Calculations on PtY5Zn4 [No. 123] with DFT (r2SCAN) yield a volume of the unit cell of 223.1 Å³, a number of formula units Z of 1 and a volume per atom of 22.31 Å³. With revTPSS, we obtain for AlB2-type uranium diboride a volume of the conventional unit cell of 32.19 Å³, a number of atoms in the cell of 3 and a volume per atom of 10.73 Å³. Calculations on H2SiCO [I212121] with r2SCAN+rVV10 yield a volume of the conventional unit cell (20 atoms) of 190.0 Å³. With DFT (PBEsol), we obtain for Cd2SeTe2Zn [No. 156] a unit cell volume of 360.9 Å³ and a number of formula units Z of 2. With DFT (PBEsol), we obtain for CaO6PbTiZr [No. 216] a conventional cell volume (40 atoms) of 511.1 Å³. With r2SCAN+D3(BJ), we obtain for HfSe2Cl2 [P-1] a cell volume V (10 atoms) of 252.0 Å³ and a volume per atom of 25.20 Å³. Calculations on Al2CdO6Sn [No. 164] with MACE-MPA-0+D3(BJ) (machine-learned potential) yield a cell volume of 116.5 Å³, a number of atoms in the cell of 10 and a volume per atom of 11.65 Å³. Calculations on Hf2In4O12Si [No. 1] with DFT (PBEsol) yield a cell volume V of 221.9 Å³ and a number of atoms in the cell of 19. With PET-MAD-S 1.6 (machine-learned potential), we obtain for HgSSeZn [No. 160] a unit cell volume (hexagonal axes) of 292.2 Å³ and a number of atoms in the cell of 12. Calculations on Al5CoPtTa [No. 25] with EAM (force field) (remark: doubtful: it relaxed to a cell whose proportions differ from the given one's by over 8%) yield a conventional cell volume of 123.8 Å³ and a number of formula units Z of 1. Calculations on Hf5Sb4 [No. 87] with DFT-LDA yield a unit cell volume (18 atoms) of 422.0 Å³. Calculations on C2H2O4 [P21/c] with r2SCAN+D4 yield a cell volume of 146.7 Å³ and a number of atoms in the cell of 16. With DFT (PBE), we obtain for cobalt disilicide [No. 164] a conventional cell volume (Z = 1) of 37.08 Å³ and a volume per atom of 12.36 Å³. Calculations on Li2CuPS4 [Pc] with DFT (PBEsol) yield a volume of the unit cell (16 atoms) of 297.1 Å³. Calculations on Ti3Cu [Fm-3m] with DFT-LDA (remark: doubtful) yield a unit cell volume (16 atoms) of 228.9 Å³. With CHGNet 0.3.0+D3(BJ) (machine-learned potential), we obtain for Zn8S2Se3Te3 [Pm] a unit-cell volume of 379.8 Å³ and a number of formula units Z of 1. With r2SCAN+rVV10, we obtain for SSn3Te2 [No. 71] a unit-cell volume (Z = 2) of 349.7 Å³. With SG4, we obtain for Si [Ia-3] a unit-cell volume of 281.8 Å³, a number of atoms in the cell of 16 and a volume per atom of 17.61 Å³. Calculations on Ba2Zr2Se3Te3 [Amm2] with DFT (PBEsol) yield a unit cell volume (20 atoms) of 599.5 Å³. With DFT (PBE), we obtain for β-quartz germania a unit-cell volume of 151.9 Å³ and a number of formula units Z of 3. Calculations on Cu2Sc [No. 139] with r2SCANh yield a unit cell volume of 89.16 Å³ and a number of formula units Z of 2. Calculations on Pb4Th5 [No. 193] with DFT (r2SCAN) yield a volume of the conventional unit cell of 556.2 Å³ and a number of atoms in the cell of 18. Calculations on Cu3GaS6 [Cmmm] with MACE-MPA-0 (machine-learned potential) yield a unit cell volume of 360.8 Å³ and a number of atoms in the cell of 20. Calculations on RbAu(IO3)4 [C2] with DFT (PBE) yield a cell volume V (Z = 2) of 666.7 Å³. Calculations on As3BiGa4 [No. 215] with GFN1-xTB (tight binding) yield a conventional cell volume (Z = 1) of 218.6 Å³ and a volume per atom of 27.33 Å³. Calculations on Ag6Al6Ti [No. 71] with DFT (PBEsol) yield a unit-cell volume (Z = 2) of 438.5 Å³ and a volume per atom of 16.86 Å³. Calculations on CoGe2Nb2Pt [No. 26] with DFT (PBEsol) yield a unit cell volume (12 atoms) of 176.6 Å³. Calculations on GeHf2O8Pb [No. 65] with PET-MAD-S 1.6 (machine-learned potential) yield a volume of the unit cell (Z = 2) of 288.4 Å³. Calculations on AlGa6La [No. 123] with DFT (PBEsol) yield a conventional cell volume of 159.1 Å³ and a number of atoms in the cell of 8. With rev-vdW-DF2, we obtain for Au4BrClCs6 [No. 139] a cell volume V of 933.5 Å³, a number of formula units Z of 2 and a volume per atom of 38.90 Å³. Calculations on NaRuO3 [R-3c] with DFT (r2SCAN) yield a unit-cell volume (hexagonal axes, Z = 6) of 322.8 Å³. With SCAN+rVV10, we obtain for Ag2Pb2Y [No. 139] a volume of the unit cell (Z = 2) of 244.6 Å³.